Simulation summary

r2SCAN+U+rVV10 gives CrO(OH) (space group Cmc21) a net magnetic moment of 0.00 μB/formula unit.
rVV10 predicts that CoAg2NiAl4 (space group Pmmm) has a net magnetic moment of 0.5 μB/formula unit.
GGA-PBEsol gives titanium monotelluride (space group P-6m2) a net magnetic moment of 0.00 μB/formula unit.
r2SCAN+U gives PtVO2 (space group C2/m) a net magnetic moment of 0.00 μB/formula unit.
r2SCAN+rVV10 gives Mg5Te4S (space group I-4) a net magnetic moment of 0.00 μB/formula unit.
WC gives LiNiC2O6 (space group R-3) (remark: another spin order may be lower) a net magnetic moment of 1.0 μB/formula unit.
GGA-PBE predicts that FePtNi (space group Imm2) has a net magnetic moment of 3.76 μB/formula unit.
r2SCAN+rVV10 predicts that Y2ZrGeSe6 (space group Pnnm) has a net magnetic moment of 0.00 μB/formula unit.
MS2 gives BaYAlTiO6 (space group Pc) a net magnetic moment of 0.00 μB/formula unit.
r2SCAN+rVV10 gives Ta5Sb3As (space group Cm) a net magnetic moment of 0.00 μB/formula unit.
optPBE-vdW gives MnCo4Al5 (space group P4/mmm) (remark: other calculations of this phase find no net moment) a net magnetic moment of 1.72 μB/formula unit.
r2SCAN+rVV10 gives PbSn3Te4 (space group Pm-3m) a net magnetic moment of 0.00 μB/formula unit.
r2SCAN+rVV10 gives Y6Al3O (space group Cmc21) (remark: the magnetic order is undecided) a net magnetic moment of 0.75 μB/formula unit.
r²SCAN gives Pt3AgSn4 (space group Cmce) a net magnetic moment of 0.00 μB/formula unit.
rev-vdW-DF2 predicts that Ba2Pt (space group P42/mnm) has a net magnetic moment of 0.00 μB/formula unit.
r2SCAN+rVV10 gives Ba3S4I2 (space group C2/c) a net magnetic moment of 0.00 μB/formula unit.